{"compound": "Ba2SnZrO6", "space_group": "P4/mmm", "method": "PBEsol", "conventional cell volume [Å³]": 144.3, "number of formula units Z": 1, "volume per atom [Å³]": 14.43}
{"compound": "LiTaIrAl", "space_group": "F-43m", "method": "r2SCAN", "conventional cell volume [Å³]": 230.1, "number of formula units Z": 4, "volume per atom [Å³]": 14.38}